DFT-LDA gives Mg$_{2}$SiS$_{4}$ [Fd$\bar{3}$m, no. 227] a refractive index difference n$_{e}$ − n$_{o}$ of 0.000.
r2SCAN meta-GGA gives MgZn$_{2}$F$_{6}$ [P$\bar{3}$1m, no. 162] (pressure: 12 GPa) (remark: doubtful: two programs disagree under PBEsol) a refractive index difference n$_{e}$ − n$_{o}$ of -0.041.